Computed values

- HoIrGe in Pnma, no. 62: r²SCAN Vzz at the Ge nucleus 4.36 ×10²¹ V/m², electric field gradient asymmetry η at the germanium nucleus 0.51, Ge NQCC (absolute value) 20.7 MHz, Ge NQR frequency ν_NQR (highest line) 3.37 MHz